Fe2 Gd1 Si2 (space group No. 139) by r²SCAN → DOS at the Fermi level 0.27 per eV per atom
ordered ZnIn1.5Ga3.5 (space group No. 10) by r²SCAN → DOS at the Fermi level 0.37 per eV per atom
Ag4 La1 Sn4 Y2 (space group No. 71) by r²SCAN → DOS at the Fermi level 0.22 per eV per atom
HfCu2Zn (space group Fm-3m) by r²SCAN → DOS at the Fermi level 0.31 per eV per atom
IrAsO4 (space group I41md) by r²SCAN → DOS at the Fermi level 0.28 per eV per atom
Ge2 Sr3 Zn3 (space group No. 63) by r²SCAN → DOS at the Fermi level 0.38 per eV per atom
Ir1 Nb1 (space group No. 51) by r²SCAN → DOS at the Fermi level 0.76 per eV per atom
Ca2LaScS4 (space group P2/m) by r²SCAN → DOS at the Fermi level 0.43 per eV per atom
Cu3 Ge1 Sc3 Si2 (space group No. 189) by r²SCAN → DOS at the Fermi level 0.17 per eV per atom
Se1 Te2 (space group No. 194) by r2SCAN+rVV10 → DOS at the Fermi level 0.088 per eV per atom
Al1 Au4 (space group No. 65) by r²SCAN → DOS at the Fermi level 0.27 per eV per atom
Ni9 Sb2 Si1 (space group No. 123) by r²SCAN → DOS at the Fermi level 0.64 per eV per atom